Simulation summary

rhombohedral Eu2SBr2 (#166) was studied in r²SCAN+rVV10, where its unit cell volume (hexagonal axes, 15 atoms) equals 458.7 Å³. Within r²SCAN, hexagonal Ca2EuB6 (#191) is found to have a unit cell volume of 112.0 Å³ and a number of atoms in the cell of 9. Within HISS+SOC, monoclinic InGa3Al2Sb6 (#8) is found to have a unit cell volume (Z = 2) of 708.4 Å³. Within r²SCAN, MoO3 (C2) is found to have a unit cell volume of 1452 Å³ and a number of atoms in the cell of 96.